Simulation summary

Crystal	Symmetry	Functional	Total (electronic + ionic) dielectric constant ε_0 for screening of a point charge
Mg5Se4S	Immm	r2SCAN+rVV10	16.5